DFT (r2SCAN) run on sodium barium tantalum oxide (NaBa3TaO6) (R-3c, no. 167) finished: self-trapped hole (STH) level above Ev = 1.92 eV, EST (hole) = 0.678 eV
DFT (r2SCAN) run on orthorhombic perovskite yttrium scandate finished: self-trapped hole (STH) level above Ev = 1.83 eV, EST (hole) = 0.471 eV